rVV10 gives monoclinic PbSnGe₂Se₄ (space group Pm, No. 6) a cell volume of 219.9 Å³ and a number of atoms in the cell of 8.
SevenNet-0 (machine-learned potential) gives cubic AgLuCs₂F₆ (space group Fm-3m, No. 225) a unit-cell volume (Z = 4) of 802.0 Å³ and a volume per atom of 20.05 Å³.
MACE-MPA-0 (machine-learned potential) gives monoclinic Zr₄Hf₄SiCN₆ (space group P2/m, No. 10) a cell volume (16 atoms) of 205.3 Å³.
r2SCAN predicts that zinc-blende ZnS (space group F-43m) has a unit cell volume (Z = 4) of 156.6 Å³.
r2SCAN predicts that hexagonal Mg₉Te₂SeC₉ (space group P-62m, No. 189) has a cell volume V (Z = 1) of 319.2 Å³ and a volume per atom of 15.20 Å³.
PBEsol gives tetragonal HgMg₂SSe₂ (space group I-4m2, No. 119) a unit-cell volume of 309.0 Å³ and a number of atoms in the cell of 12.
PBEsol gives rhombohedral MgPb₄Se₂Te₃ (space group R3m, No. 160) a unit cell volume (hexagonal axes, Z = 3) of 893.0 Å³.
r2SCAN gives rhombohedral SmLiSe₂ (space group R-3m, No. 166) a cell volume (hexagonal axes, Z = 3) of 290.6 Å³ and a volume per atom of 24.22 Å³.
PBE predicts that cubic SnNiCuPd (space group F-43m, No. 216) has a unit-cell volume of 237.7 Å³ and a number of formula units Z of 4.
r2SCAN predicts that rhombohedral HfSi₂P₄ (space group R-3m, No. 166) has a unit cell volume (hexagonal axes, Z = 3) of 434.1 Å³ and a volume per atom of 20.67 Å³.
PBEsol gives trigonal ZnCd₂Te₃ (space group P3m1, No. 156) a cell volume V of 190.7 Å³ and a number of formula units Z of 1.
PET-OMat-S (machine-learned potential) gives monoclinic AlAu₄Ag₄ (space group Cm, No. 8) a cell volume V (18 atoms) of 315.6 Å³.
r2SCAN predicts that rock-salt GeS has a volume of the unit cell (8 atoms) of 156.5 Å³.
HSE06 gives rhombohedral Ga₄Ir₂Sc (space group R-3m, No. 166) a unit cell volume (hexagonal axes) of 336.6 Å³ and a number of formula units Z of 3.
PBEsol gives monoclinic ScLu₂Rb₃Po₆ (space group C2/m, No. 12) (remark: doubtful: it relaxed to a cell whose proportions differ from the given one's by over 8%) a unit cell volume (24 atoms) of 882.8 Å³.
PBE predicts that cubic Ni₂CrS₄ (space group Fd-3m, No. 227) has a unit cell volume (Z = 8) of 866.4 Å³ and a volume per atom of 15.47 Å³.
r2SCAN gives hexagonal SnIr₂Sb₂ (space group P6₃/mmc, No. 194) a cell volume V of 210.1 Å³, a number of formula units Z of 2 and a volume per atom of 21.01 Å³.
r2SCAN+U predicts that monoclinic MoFeLaSrO₆ (space group P2₁/m, No. 11) has a unit-cell volume (Z = 2) of 251.6 Å³ and a volume per atom of 12.58 Å³.
r2SCAN+U+rVV10 predicts that CaFe2Br6 (space group Pnnm) has a conventional cell volume of 484.4 Å³ and a number of formula units Z of 2.
r2SCAN gives tetragonal Zn₂PtBaGe (space group I4mm, No. 107) a unit cell volume (Z = 2) of 211.6 Å³.
r2SCAN+rVV10 predicts that tetragonal Ag₂BaSiTe₄ (space group I-42m, No. 121) has a unit cell volume of 503.4 Å³, a number of atoms in the cell of 16 and a volume per atom of 31.46 Å³.
HSE06 gives MoSi2O6 (space group C2/c) a unit cell volume of 405.1 Å³, a number of atoms in the cell of 36 and a volume per atom of 11.25 Å³.
PBE predicts that half-Heusler BiPtLa has a cell volume V of 338.8 Å³ and a number of atoms in the cell of 12.
SevenNet-0 (machine-learned potential) gives orthorhombic Ga₅InP₃As₃ (space group Pmm2, No. 25) a volume of the unit cell (12 atoms) of 277.1 Å³ and a volume per atom of 23.09 Å³.
r2SCAN+rVV10 predicts that monoclinic TlHCl₂ (space group P2₁/m, No. 11) has a unit cell volume (Z = 2) of 197.6 Å³ and a volume per atom of 24.70 Å³.
r2SCAN predicts that monoclinic BiTi₃Te (space group P2₁/m, No. 11) has a cell volume V (10 atoms) of 217.3 Å³.
PBEsol predicts that orthorhombic NaHSe (space group Ama2, No. 40) has a volume of the conventional unit cell (Z = 4) of 255.2 Å³.
PBEsol predicts that hexagonal ZnO (space group P6₃mc, No. 186) has a volume of the conventional unit cell of 94.81 Å³ and a number of formula units Z of 4.
OFR2 predicts that fcc Ca (space group Fm-3m) has a cell volume V of 165.3 Å³, a number of atoms in the cell of 4 and a volume per atom of 41.33 Å³.
r2SCAN gives orthorhombic GaZn₂AuCa (space group Imm2, No. 44) a volume of the unit cell of 193.9 Å³ and a number of atoms in the cell of 10.
vdW-DF-C09 predicts that CaAg3B (space group P-6m2) has a volume of the unit cell (Z = 1) of 89.27 Å³ and a volume per atom of 17.85 Å³.
r2SCAN gives monoclinic TaBiO₄ (space group P2/c, No. 13) a unit cell volume (12 atoms) of 160.6 Å³.